Computed values

At the r2SCAN level, Ge2MoO7 (C2) shows a unit cell volume (20 atoms) of 262.2 Å³.
According to r²SCAN+rVV10, NaInH4 (sodium indium hydride) (Cmcm) has a unit cell volume (24 atoms) of 347.0 Å³.
At the r2SCAN level, RbF5 (rubidium fluoride) (I41/amd) shows a unit cell volume (24 atoms) of 387.1 Å³ and a volume per atom of 16.13 Å³.
At the r2SCAN level, intermetallic V3Ag2 (Fmmm) shows a unit cell volume of 298.2 Å³ and a number of atoms in the cell of 20.